Computed values

Hf5ZrCo6 (space group Immm) by r2SCAN -> magnetisation 0.35 T, spin polarisation at Fermi level 58 %
Rb3La2PuSe6 (space group C2/m) by r²SCAN+rVV10 -> magnetisation 0.15 T
triclinic Co1 Cs1 O8 Se2 (space group P-1, No. 2) by r²SCAN+U -> magnetisation 0.24 T
triclinic Ag2 Br6 Cr1 (space group P-1, No. 2) by r²SCAN+U+rVV10 -> magnetisation 0.097 T, spin polarisation at Fermi level 82 %
orthorhombic F5 Sr2 (space group Ibam, No. 72) by r2SCAN -> magnetisation 0.12 T, spin polarisation at Fermi level -100 %
monoclinic Ir1 K1 O8 V2 (space group C2/m, No. 12) by r2SCAN -> magnetisation 0.12 T, spin polarisation at Fermi level -100 %
trigonal As1 Co1 O6 Rh1 (space group P-31c, No. 163) by r²SCAN+U -> magnetisation 0.63 T, spin polarisation at Fermi level -99 %
monoclinic Ba4 Eu1 O12 Pt3 (space group C2/m, No. 12) by r2SCAN -> magnetisation 0.19 T, spin polarisation at Fermi level 95 %
orthorhombic Co6 Hf5 Zn1 (space group Immm, No. 71) by r2SCAN -> magnetisation 0.27 T, spin polarisation at Fermi level 71 %
Ti3Co4Ga (space group R-3m) by r2SCAN -> magnetisation 0.34 T, spin polarisation at Fermi level 100 %
monoclinic H2 Mn1 Se2 (space group C2/m, No. 12) by r²SCAN+rVV10 -> magnetisation 0.37 T, spin polarisation at Fermi level 99 %
rhombohedral Am6 Mo1 O12 (space group R-3, No. 148) by r2SCAN -> magnetisation 1.52 T, spin polarisation at Fermi level 100 %
trigonal Cl6 Na1 Pu1 Sr1 (space group P-31c, No. 163) by r²SCAN+U -> magnetisation 0.22 T
hexagonal Ga2 Mn6 Sn4 Y1 (space group P6/mmm, No. 191) by r2SCAN -> magnetisation 1.02 T, spin polarisation at Fermi level -29 %
tetragonal Cu2 O7 Sr3 (space group I4/mmm, No. 139) by r2SCAN -> magnetisation 0.021 T, spin polarisation at Fermi level -37 %
triclinic F8 Hg1 La1 Rb2 (space group P-1, No. 2) by r2SCAN -> magnetisation 0.054 T
orthorhombic Ge3 La4 Rh1 (space group Pmm2, No. 25) by r2SCAN -> magnetisation 0.042 T, spin polarisation at Fermi level -13 %
monoclinic Br6 Li1 Ni2 (space group C2/m, No. 12) by r²SCAN+U+rVV10 -> magnetisation 0.17 T, spin polarisation at Fermi level 74 %
monoclinic Ge12 Mn19 (space group C2, No. 5) by r2SCAN -> magnetisation 1.26 T, spin polarisation at Fermi level -4 %
Ca2EuAsCl3 (space group P4/mmm) by r²SCAN+rVV10 -> magnetisation 0.42 T
tetragonal Ba1 O4 Os1 Rb2 (space group I-4, No. 82) by r2SCAN -> magnetisation 0.15 T
rhombohedral Ag2 Cl6 Mn1 Pd1 (space group R3, No. 146) by r²SCAN+U -> magnetisation 0.16 T
KNa2IrO4 (space group I-4) by r2SCAN -> magnetisation 0.20 T
triclinic Ca3 Mn2 O9 Sb1 (space group P-1, No. 2) by r²SCAN+U -> magnetisation 0.48 T, spin polarisation at Fermi level 100 %
Ca8InGa2 (space group Immm) by r2SCAN -> magnetisation 0.020 T, spin polarisation at Fermi level 37 %
triclinic Ag1 O8 Re2 (space group P-1, No. 2) by r²SCAN+rVV10 -> magnetisation 0.065 T
rhombohedral Fe7 Mn2 Y3 (space group R-3m, No. 166) by r2SCAN -> magnetisation 1.29 T, spin polarisation at Fermi level -40 %
monoclinic Cu1 F6 Ga1 Rb1 (space group C2, No. 5) by r2SCAN -> magnetisation 0.080 T
trigonal Mn1 O6 Rh1 Ti1 (space group P-31c, No. 163) by r²SCAN+U -> magnetisation 0.26 T, spin polarisation at Fermi level 100 %
Nb2Ru3Ga (space group P4/mmm) by r2SCAN -> magnetisation 0.025 T, spin polarisation at Fermi level 29 %
orthorhombic Cu1 Se3 Sr1 Ti1 (space group Cmcm, No. 63) by r2SCAN -> magnetisation 0.089 T
rhombohedral Cr2 O12 P3 (space group R-3, No. 148) by r²SCAN+U -> magnetisation 0.17 T, spin polarisation at Fermi level 100 %